crystal & space group & system & functional & surface ionization energy [eV] \\
\hline
La$_2$GeI$_2$ & #164 & 2D slab, 1L & HLE17 & 6.18 \\
scandium zirconium oxide Sc$_2$Zr$_2$O$_7$ & #12 & (110) surface, t$_{film}$ = 10.6 Å & r2SCAN+rVV10 & 7.08 \\
(0001)-oriented kutnohorite CaMnC$_2$O$_6$ surface & - & half a layer of Mn termination above CO$_3$, from the bulk band edges & r2SCAN+U & 5.25 \\
(101)-oriented CdAg$_2$SiTe$_4$ surface & #121 & half a layer of Cd termination above Te, from the bulk band edges & HSE06 hybrid DFT & 5.43 \\
C7H7MnN7O & Cc & (010) surface, ending in N over H, N (out of CN), H (out of CH2), HN (out of CHN), C (out of CHN), CH (out of CH2), C (out of CN), 2 H, C and N, from the bulk band edges & r2SCAN+rVV10 & 5.17 \\
sodium manganese oxide Na$_6$MnO$_4$ & #186 & (11-20) surface, Na (out of NaO) termination above O (out of NaO) and Na, from the bulk band edges & HSE06 hybrid DFT & 2.29 \\
Ca2TiO4 & Fddd & (010) surface, ending in 2 O over Ca, from the bulk band edges & HSE06 hybrid DFT & 7.70 \\
(011)-oriented MnK$_2$P$_2$S$_6$ surface & #14 & KS$_2$ termination above K, from the bulk band edges & r2SCAN+rVV10 & 4.94 \\
(110)-oriented cubic perovskite BaLiF$_3$ surface & - & - & r2SCAN meta-GGA & 8.36 \\
SrS$_2$O$_6$ & #146 & 2D slab, 1L & N12-SX & 9.16 \\
Rb₂PdI₆ (111) surface & Fm3̄m & slab thickness = 19.1 Å & r2SCAN meta-GGA & 5.69 \\
(001)-oriented SrNaPS$_4$ surface & #11 & - & r2SCAN+rVV10 & 5.25 \\
(010)-oriented Sn$_2$Ge$_3$S$_2$Se$_3$ surface & #8 & t$_{film}$ = 7.9 Å & HSE06 hybrid DFT & 4.98 \\
barium lanthanum silver telluride BaLaAgTe$_3$ & #63 & (011) surface, Ag termination above Te, from the bulk band edges & r2SCAN+rVV10 & 5.39 \\
magnesium mercury cadmium selenide Mg$_2$HgCdSe$_4$ & #121 & (101) surface, half a layer of Se termination above Hg, from the bulk band edges & r2SCAN+rVV10 & 6.61 \\
CrF5 & Pbcm & (110) surface, ending in F over 2 F, from the bulk band edges & r2SCAN+U+rVV10 & 9.30 \\
MgMnPF & P4/nmm & (103) surface & r2SCAN meta-GGA & 3.59 \\
Ni2Ge(BO3)2 & R-3 & (0001) surface, ending in half a plane of Ge over BO3, from the bulk band edges & r2SCAN+U+rVV10 & 5.66 \\
(001)-oriented Ag$_3$SbSe$_4$ surface & #121 & - & r2SCAN+rVV10 & 5.41 \\
scandium rhodium oxide ScRhO$_3$ & #14 & (001) surface, half a layer of O termination above Sc, Sc, 2 O, 2 O, 4 Rh, 2 O, 2 O, Sc, Sc and 4 O, from the bulk band edges & HSE06 hybrid DFT & 5.81 \\
(110)-oriented La$_2$NSeF surface & #12 & t$_{film}$ = 15.1 Å & HSE06 hybrid DFT & 4.91 \\
HgCu$_2$CaBa$_2$O$_6$ (Hg1212) & - & (103) surface, half a layer of CaHg termination above CuO, from the bulk band edges & r2SCAN meta-GGA & 3.28 \\
(210)-oriented ullmannite-type IrBiSe surface & - & half a layer of Ir termination above Bi$_2$Se$_2$, from the bulk band edges & r2SCAN meta-GGA & 4.83 \\
gold oxide Au$_2$O$_3$ & #43 & (111) surface, O termination above Au, from the bulk band edges & HSE06 hybrid DFT & 7.86 \\
tungsten molybdenum fluoride WMoF$_6$ & #148 & (01-12) surface, 2 F termination above 2 F and WMo, from the bulk band edges & r2SCAN+U & 8.28 \\
BaAl2Se4 & P4/nbm & (310) surface, ending in 0.5 Se (out of 2 Se) over half a plane of Ba, 0.5 Se (out of 2 Se), half a plane of Al, 1.5 Se (out of 2 Se), half a plane of Ba, 1.5 Se (out of 2 Se) and 2 Al, from the bulk band edges & HSE06 hybrid DFT & 5.58 \\
(101)-oriented chalcopyrite SnZnN$_2$ surface & - & half a layer of N termination above Zn, N and Sn, from the bulk band edges & HSE06 hybrid DFT & 6.35 \\
(100)-oriented NaSr$_2$Si$_3$O$_9$H surface & #2 & - & r2SCAN meta-GGA & 7.45 \\
(101)-oriented Na$_3$K$_2$SiP$_3$ surface & #62 & Na termination above P, from the bulk band edges & r2SCAN+rVV10 & 3.10 \\
(010)-oriented Zn$_3$Be$_2$SSe$_4$ surface & #8 & t$_{film}$ = 7.6 Å & DFT (PBEsol) & 5.86 \\
(001)-oriented Ga$_2$SbAs surface & #122 & half a layer of Ga termination above SbAs, from the bulk band edges & HSE06 hybrid DFT & 4.71 \\
lead tin telluride Pb$_3$SnTe$_4$ & #221 & (110) surface, half a layer of Pb$_2$Te$_2$ termination above PbSnTe$_2$, from the bulk band edges & r2SCAN+rVV10 & 3.95 \\